cerium(III) vanadium(III) oxide (space group P21/c) | r2SCAN+U | net magnetic moment μ 0.20 μB/atom
IrZn15 (space group P-6m2) | revTPSS | net magnetic moment μ 0.00 μB/atom
CoMnO3(OH) (space group Pmn21) | r2SCAN | net magnetic moment μ 0.00 μB/atom
TiNbAs (space group Pnma) | r2SCAN | net magnetic moment μ 0.00 μB/atom